Computed values

crystal & symmetry & method & ħω_p (intraband, unscreened) [eV] & minimum unscreened plasma energy over polarizations [eV] & lowest volume plasmon energy Ep [eV] & localised surface plasmon Q factor (−ε1/ε2) for 633 nm light & absorptance averaged over the solar spectrum in the opaque limit [%] & visible light transmittance of a 10 nm film [%] \\
\hline
Fe4Co & I4/mmm & r²SCAN & 6.34 & 6.08 & 7.01 & 0.09 & 39 & 24 \\